{"formula": "Ba3Zn2Sc2As2O5", "sg": "I4/mmm", "xc": "r2SCAN", "unit cell volume [Å³]": 499.2, "number of atoms in the cell": 28}
{"formula": "Li2InSn4", "sg": "P4/mbm", "xc": "r2SCAN", "unit cell volume (Z = 2) [Å³]": 325.6}
{"formula": "L12 TiIr3", "sg": "Pm-3m", "xc": "r2SCAN+rVV10", "volume of the unit cell (Z = 1) [Å³]": 57.10}
{"formula": "K2Na2Zn3CdBi2Sb2", "sg": "Cm", "xc": "r2SCAN", "conventional cell volume [Å³]": 706.3, "number of atoms in the cell": 24}